Calculated properties

DFT-r2SCAN gives FeNiB2 (space group #109) a conventional cell volume (16 atoms) of 128.3 Å³.
DFT-PBEsol predicts that La4SbSe3 (space group #47) has a conventional cell volume of 231.1 Å³, a number of atoms in the cell of 8 and a volume per atom of 28.89 Å³.